Computed values

At the PBEsol level, ordered LaPSe₀.₂₅S₀.₇₅ (space group Pmn2₁) shows a hole mass (harmonic mean over directions) of 2.437 m_e and an energy of mixing from LaPS and LaPSe in the Pnma structure of 4.217 meV/atom.

According to r2SCAN+rVV10, Mg3TeSe2 (space group Cc) has an electron density of states mass of 0.21 m_e, an effective density of conduction states at 300 K of 2.4e+18 per cm³, a distance to the next conduction band of 1.13 eV, a hole mass of 1.4 m_e, a hole density of states mass of 2.8 m_e and an effective density of valence states at 300 K of 1.2e+20 per cm³.